First-principles data

| Compound | Space group | Theory | C11 [GPa] | C12 [GPa] | C13 [GPa] | C33 [GPa] | C44 [GPa] | C66 [GPa] |
|---|---|---|---|---|---|---|---|---|
| AlCaIr2Nb | I-4m2 | DFT (r2SCAN) | 170 | 126 | 123 | 233 | 31.1 | 62.2 |